chalcopyrite CaGeN2
functional: r2SCAN
cell volume V (Z = 4): 210.2 Å³

LiZrRuBi (space group F-43m)
functional: LDA
volume of the conventional unit cell: 266.3 Å³
number of atoms in the cell: 16
volume per atom: 16.65 Å³